We ran r2SCAN with HSE06 band edges on the point defect v_O in B2MgO5Sr (space group P2_1/c, #14) (site 4e at 0.15 0.62 0.87) and found that its (2+/0) CTL above the VBM is 3.37 eV, its (2+/0) CTL below the CBM is 3.26 eV, its (0/-) CTL above the VBM is 6.11 eV, its (0/-) CTL below the CBM is 0.51 eV, its (-/2-) CTL above the VBM is 6.31 eV and its (-/2-) CTL below the CBM is 0.32 eV.
When the (Nb_Zr + v_Zr) complex in monoclinic O2Zr (space group P2_1/c, #14) is calculated with PBE0, the (3-/4-) CTL above the VBM is 5.03 eV.
When the point defect Sn_In in Cu2InAlS4 (copper indium aluminum sulfide) (space group I-42m, #121) is calculated with r2SCAN with HSE06 band edges, the (+/0) CTL above the VBM is 1.07 eV, the (+/0) CTL below the CBM is 0.69 eV, the (0/-) CTL above the VBM is 1.45 eV and the (0/-) CTL below the CBM is 0.31 eV.
When the point defect Mg_i in BaC2MgO6 (space group R-3c, #167) is calculated with DFT-HSE06 (remark: further charges may be stable), the (2+/+) CTL above the VBM is 3.88 eV, the (2+/+) CTL below the CBM is 2.40 eV, the (+/0) CTL above the VBM is 4.03 eV and the (+/0) CTL below the CBM is 2.25 eV.
When O vacancy in MgHgO2 (space group R-3m) is calculated with DD-RSH-CAM (remark: further charges may be stable), the (2+/+) CTL above the VBM is 0.33 eV, the (2+/+) CTL below the CBM is 3.97 eV, the (+/0) CTL above the VBM is 2.40 eV and the (+/0) CTL below the CBM is 1.90 eV.
We ran r2SCAN with HSE06 band edges on interstitial S in sulvanite Cu3VS4 (space group P-43m) and found that its (+/0) CTL above the VBM is 0.35 eV, its (+/0) CTL below the CBM is 1.69 eV, its (0/-) CTL above the VBM is 1.64 eV and its (0/-) CTL below the CBM is 0.40 eV.
When Li on Mg's site in Bi2MgSe4 (space group R-3m) is calculated with DD-RSH-CAM, the (0/-) CTL above the VBM is 0.00 eV and the (0/-) CTL below the CBM is 1.21 eV.
We ran DD-RSH-CAM on Br vacancy in Mg2BrCl3 (space group R-3m) (remark: further charges may be stable) and found that its (+/0) CTL above the VBM is 5.74 eV, its (+/0) CTL below the CBM is 2.68 eV, its (0/-) CTL above the VBM is 6.12 eV and its (0/-) CTL below the CBM is 2.29 eV.
We ran DD-RSH-CAM on the point defect Mg_Ga in GaAl3O6 (gallium aluminum oxide) (space group P-1, #2) (remark: further charges may be stable) and found that its (0/-) CTL above the VBM is 2.56 eV and its (0/-) CTL below the CBM is 5.25 eV.
We ran DFT-HSE06 on S vacancy in stibnite Sb2S3 (space group Pnma) (site 4c at 0.2 0.25 0.31) (remark: further charges may be stable) and found that its (2+/0) CTL above the VBM is 1.25 eV and its (2+/0) CTL below the CBM is 0.59 eV.
When the (H_i + H_i) complex in 2H-Se2W is calculated with DFT-HSE06, the (2+/0) CTL above the VBM is 0.07 eV and the (2+/0) CTL below the CBM is 1.38 eV.
When the point defect v_Nb in Cl2NbSe2 (space group P-1, #2) is calculated with DFT-HSE06 (remark: further charges may be stable), the (0/-) CTL above the VBM is 0.84 eV, the (0/-) CTL below the CBM is 1.03 eV, the (-/2-) CTL above the VBM is 1.70 eV and the (-/2-) CTL below the CBM is 0.18 eV.
We ran DFT-HSE06 on the point defect Pm_Cu in BaCuFSe (space group P4/nmm, #129) (remark: 4f levels left out) and found that its (2+/+) CTL above the VBM is 1.52 eV, its (2+/+) CTL below the CBM is 1.03 eV, its (+/0) CTL above the VBM is 1.94 eV, its (+/0) CTL below the CBM is 0.61 eV, its (0/-) CTL above the VBM is 2.14 eV and its (0/-) CTL below the CBM is 0.40 eV.
We ran r2SCAN+rVV10 with HSE06 band edges on the point defect S_i in MgCd3S4 (magnesium cadmium sulfide) (space group P-43m, #215) and found that its (2+/+) CTL above the VBM is 0.29 eV, its (2+/+) CTL below the CBM is 2.40 eV, its (+/0) CTL above the VBM is 0.64 eV and its (+/0) CTL below the CBM is 2.06 eV.
When the point defect K_Ba in BaCaZnP2 (barium calcium zinc phosphide) (space group Cmc2_1, #36) is calculated with r2SCAN+rVV10 with HSE06 band edges, the (0/-) CTL above the VBM is 0.03 eV and the (0/-) CTL below the CBM is 1.17 eV.
We ran DFT-r2SCAN on the (Be_Al + Ti_Al) complex in wurtzite AlN (space group P6_3mc, #186) and found that its (+/0) CTL above the VBM is -0.07 eV, its (0/-) CTL above the VBM is 3.73 eV and its (-/2-) CTL above the VBM is 5.02 eV.